First-principles data

We ran r²SCAN on gallium-site aluminum (AlGa) in amorphous GaO (atomic ratio Ga:O = 40:60) (mean over sites, Fermi level at the valence band's top, against fcc Al and α-Ga) (remark: the same calculation in HSE06 failed its lab check; a learned potential made the glass) and found that its E$_f$ (q = +1) is -2.88 eV and its E$_f$ (q = 0) is -2.93 eV.
We ran r²SCAN on titanium-site iridium (IrTi) in amorphous TiO (atomic ratio Ti:O = 33.3:66.7) (mean over sites, Fermi level at the valence band's top, against fcc Ir and ω-Ti) (remark: the same calculation in HSE06 failed its lab check; a learned potential made the glass) and found that its E$_f$ (q = +1) is 7.37 eV, its E$_f$ (q = 0) is 8.77 eV, its E$_f$ (q = -1) is 10.52 eV, its E$_f$ (q = -2) is 13.41 eV and its E$_f$ (q = -3) is 16.21 eV.
When interstitial F in amorphous HfAl2O5 (mean over sites, Fermi level at the valence band's top, against F2 molecules) is calculated with HSE (remark: this method failed its lab check; a learned potential made the glass), the E$_f$ (q = 0) is -1.08 eV and the E$_f$ (q = -1) is 0.02 eV.
When Nb on Al's site in amorphous AlN (mean over sites, Fermi level at the valence band's top, against bcc Nb and fcc Al) is calculated with r²SCAN (remark: the same calculation in HSE06 failed its lab check in oxides; a learned potential made the glass), the E$_f$ (q = +2) is -0.27 eV, the E$_f$ (q = +1) is 0.81 eV, the E$_f$ (q = 0) is 2.76 eV and the E$_f$ (q = -1) is 5.48 eV.